Calculated properties

Q: What does r2SCAN + spin-orbit coupling give for K3ZnBr5 [I4/mcm]?
A: The Eg (r2SCAN+SOC) is 4.08 eV.

Task: estimate the r2SCAN + spin-orbit coupling result for CaPb2P2 [P63/mmc].
Answer: Eg (r2SCAN+SOC) 0.38 eV

Q: What does r2SCAN + spin-orbit coupling give for gallaborane [C2/c]?
A: The Eg (r2SCAN+SOC) is 5.34 eV.

Task: estimate the r2SCAN + spin-orbit coupling result for C3S2Cl4 [P21/c].
Answer: Eg (r2SCAN+SOC) 1.91 eV